Calculated properties

## LaPtGaN in P4/nmm
r2SCAN results
remark: metallic, and in good metals electrons carry most of the heat
κ<sub>e</sub> (Wiedemann–Franz, 300 K): 23 W/m-K
B/G: 2.41
longitudinal sound velocity: 4.64 km s⁻¹
v<sub>t</sub>: 2.40 km s⁻¹
Debye velocity: 2.68 km s⁻¹
Debye characteristic temperature: 307 K
minimum lattice thermal conductivity: 0.77 W/m-K

## indium tribromide in R-3, Li<sub>i</sub>, in the growth limit that most favours this defect
r2SCAN+rVV10 with HSE06 band edges results
remark: further charges may be stable
energy of formation for net charge +1 with the electron chemical potential at the VBM: -2.50 eV
energy of formation for net charge -1 with the electron chemical potential at the VBM: 4.36 eV

## BaCaPt2Sn4 in Amm2, 119Sn Mössbauer spectrum
r2SCAN results
average isomer shift relative to CaSnO<sub>3</sub> or SnO<sub>2</sub>: 2.09 mm/s

## wurtzite-derived Mg<sub>2</sub>SbN<sub>3</sub>, evaluated at temperature T = 600 K
r2SCAN results
lattice thermal conductivity along the a axis: 17 W/m-K
b-axis lattice thermal conductivity: 17 W/m-K
κ<sub>lat</sub> (c axis): 21 W/m-K